First-principles data

Task: estimate the MACE-MPA-0 (machine-learned potential) result for AgAlSiO4 (I-4).
Answer: unit cell volume 198.5 Å³ and number of atoms in the cell 14

Q: What does GGA-PBEsol give for Bi4P2Se3S (Cm)?
A: The unit-cell volume is 509.0 Å³ and the number of formula units Z is 2.

Task: estimate the r²SCAN result for Na3Mg3Sc3TeSe8 (Cm).
Answer: volume of the unit cell (36 atoms) 888.8 Å³ and volume per atom 24.69 Å³

Task: estimate the GGA-PBEsol result for TaNbP2 (Imm2).
Answer: conventional cell volume 124.0 Å³ and number of formula units Z 2